PBEsol+DMFT run on Ni3Pt2Co (10-10) [P-3m1], 4.6-Å-thick slab finished: largest paramagnetic-state d-shell local moment at long times = 1.728 μ_B, maximum equal-time d-shell moment = 1.994 μ_B, quasiparticle mass enhancement factor m*/m_b = 3.664